Computed values

r2SCAN meta-GGA gives SrMgGe$_3$ (Cmcm) a states at the Fermi level of 0.29 per eV per atom.

r²SCAN+rVV10 gives (C$_4$H$_4$N$_2$)(C$_6$H$_2$O$_4$Cl$_2$) (P-1) a mean Bader basin volume (C) of 8.8 Å³, a mean Bader basin volume (H) of 4.4 Å³, a mean Bader basin volume (O) of 16.2 Å³, a mean Bader basin volume (N) of 14.5 Å³ and a mean Bader basin volume (Cl) of 27.8 Å³.

HSE06+D3 gives ScGeSe3 (R-3) a volume of 23.5 Å³ per atom.

r2SCAN meta-GGA gives Ca$_2$In$_3$Sn (Pmm2) a reflectance (450 nm) of 62 %, a reflectance (550 nm) of 64 %, a reflectance (633 nm) of 69 % and a reflectance (650 nm) of 70 %.

r2SCAN meta-GGA predicts that Li$_5$TaO$_5$ (C2/m) has a gap slope with pressure of 10.5 meV/GPa, a theoretical gap slope with log volume of -1.12 eV, a theoretical least direct gap slope with log volume of 0.65 eV and a hydrostatic bulk modulus of 107 GPa.

Boltzmann equation in the hybrid HSE06 gives NiMn(BO$_3$)$_2$ (R-3) (temperature: 300) (remark: without scattering by spins) a mean lattice thermal conductivity at 300 K by the Boltzmann equation in HSE06 of 22.05 W/(m K), a lattice thermal conductivity in its worst direction at 300 K by the Boltzmann equation in HSE06 of 17.26 W/(m K) and a ratio of the best direction's lattice thermal conductivity to the worst's at 300 K by the Boltzmann equation in HSE06 of 1.42.

r²SCAN+rVV10 gives C$_6$H$_6$N$_4$ (P2$_1$/c) a nearest neighbours (H–N) of 1.05 Å, a nearest neighbours (C–H) of 1.08 Å, a nearest neighbours (C–N) of 1.32 Å and a nearest neighbours (C–C) of 1.38 Å.

r²SCAN+U predicts that PbMnPuO$_5$ (P-1) has a mean Bader basin volume (Pb) of 24.0 Å³, a mean Bader basin volume (Mn) of 11.9 Å³, a mean Bader basin volume (Pu) of 14.2 Å³ and a mean Bader basin volume (O) of 15.1 Å³.

r²SCAN+rVV10 predicts that TaNi$_2$(001) deposited on BaO(100) (remark: this method failed a lab check: work of separation) has a work of separation of 1.01 J/m².

r²SCAN+DMFT at 600 K gives BeMn2F6 (Pnma) (double counting: following, bands: r2scan, kelvin: 600) a magnetic ions' share of the states at the poorer edge of the gap by DMFT, taken as 0 if there is no gap or a wide band sets it of 89 %.

Experiment gives EuPd2 (Fd-3m) a Curie temperature of 80 K (approximate). r²SCAN+U predicts that C15 EuPd$_2$ has a Curie temperature of 117 K, a mean field temperature of 145 K, a Curie Weiss temperature of 145 K and a magnon bandwidth of 18 meV.

optB88-vdW gives Ti$_3$Rh$_2$CoAl$_3$ (P-62m) a volume of 14.7 Å³ per atom.

r2SCAN meta-GGA predicts that Fr$_3$CuF$_6$ (P-1) has a mean Bader basin volume (Fr) of 38.3 Å³, a mean Bader basin volume (Cu) of 7.1 Å³ and a mean Bader basin volume (F) of 15.5 Å³.

r2SCAN meta-GGA predicts that a dilute P impurity in La$_3$In$_4$Ge (I4/mcm) (remark: it replaces Ge) has a heat of solution at saturation of 0.26 eV and a change of volume of -4.2 Å³ per solute atom.

r2SCAN meta-GGA predicts that Bi$_2$CdHfO$_6$ (R3) has an electrons per atom (filled shells, Hf 5d) of 1.7, a band centre from the valence band top (filled shells, Hf 5d) of -3.21 eV, an electrons per atom (filled shells, O 2p) of 5.0 and a band centre from the valence band top (filled shells, O 2p) of -2.36 eV.

r2SCAN meta-GGA gives SrNb$_2$O$_6$ (P6$_3$/mcm) an electrons per atom (filled shells, Nb 4d) of 2.5, a band centre from the valence band top (filled shells, Nb 4d) of -3.36 eV, an electrons per atom (filled shells, O 2p) of 4.9 and a band centre from the valence band top (filled shells, O 2p) of -1.79 eV.